DFT results

- Zr$_2$Hf$_2$PtSe$_{10}$ (P3m1), ε_[11$\bar{2}$0] = +1.5%, uniaxial: rev-vdW-DF2 energy relative to the unstrained cell 1.781 meV/atom, uniaxial stress, positive in tension 1.585 GPa
- ordered In$_{4.5}$Ga$_{0.5}$Pb (P4/mmm), (010)-plane biaxial strain: +0.5%: r2SCAN meta-GGA (remark: doubtful: the k-mesh, or the interpolation on it, may be too coarse) energy relative to the unstrained cell 0.275 meV/atom, mean in-plane stress, positive in tension 0.304 GPa
- OII-HfO$_2$, ε_[010] = -1%, uniaxial: PET-MAD-S 1.6 (machine-learned potential) energy relative to the unstrained cell 0.849 meV/atom, uniaxial stress, positive in tension -2.860 GPa
- wurtzite MgSe, (10$\bar{1}$0)-plane biaxial strain: -1.2%: DFT-LDA energy relative to the unstrained cell 1.466 meV/atom, mean in-plane stress, positive in tension -0.751 GPa
- moganite (SiO$_2$) (C2/c), +3% [010]/[001] shear strain: non-SCC DFTB (tight binding) energy relative to the unstrained cell 0.012 meV/atom, shear stress 0.017 GPa
- NbRh$_2$Hg (I4/mmm), (001)-plane biaxial strain: -2%: SevenNet-l3i5 (machine-learned potential) energy relative to the unstrained cell 2.630 meV/atom, mean in-plane stress, positive in tension -1.514 GPa
- CdCN$_2$ (R$\bar{3}$m), (11$\bar{2}$0)-plane biaxial strain: +0.8%: r2SCAN meta-GGA energy relative to the unstrained cell 0.946 meV/atom, mean in-plane stress, positive in tension 1.542 GPa
- Ru4Si3Ge (R3), +1.2% uniaxial strain along [1-100]: GGA-PBEsol energy relative to the unstrained cell 1.568 meV/atom, uniaxial stress, positive in tension 3.220 GPa
- RbMgH$_2$F (P4/mmm), ε_[110] = +1.5%, uniaxial: PBEsol+D4 energy relative to the unstrained cell 0.778 meV/atom, uniaxial stress, positive in tension 1.229 GPa
- Bi$_2$O$_2$Te (I4/mmm), ε_[110] = -0.5%, uniaxial: r2SCAN meta-GGA energy relative to the unstrained cell 0.261 meV/atom, uniaxial stress, positive in tension -0.705 GPa
- KSeO$_2$F (P2$_1$/m), +1.6% strain along the [100] axis, no transverse cell relaxation: MACE-MPA-0 (machine-learned potential) energy relative to the unstrained cell 0.673 meV/atom, uniaxial stress, positive in tension 0.629 GPa
- RbPbTlBr6 (P312), +1.5% biaxial strain in the (11-20) plane: r2SCAN meta-GGA energy relative to the unstrained cell 0.532 meV/atom, mean in-plane stress, positive in tension 0.142 GPa
- zinc-blende BP, ε_[110] = +2%, uniaxial: optPBE-vdW energy relative to the unstrained cell 5.191 meV/atom, uniaxial stress, positive in tension 6.990 GPa
- hexagonal La2O3 (P-3m1), -2% biaxial strain in the (11-20) plane: GGA-PBEsol energy relative to the unstrained cell 6.551 meV/atom, mean in-plane stress, positive in tension -3.195 GPa
- Mg$_4$GeSe$_5$ (I4/m), (001)-plane biaxial strain: +1.5%: r2SCAN meta-GGA energy relative to the unstrained cell 4.147 meV/atom, mean in-plane stress, positive in tension 2.029 GPa
- NbRhGe (F$\bar{4}$3m), ε_[110] = +1.5%, uniaxial: MACE-MPA-0 (machine-learned potential) energy relative to the unstrained cell 2.249 meV/atom, uniaxial stress, positive in tension 2.659 GPa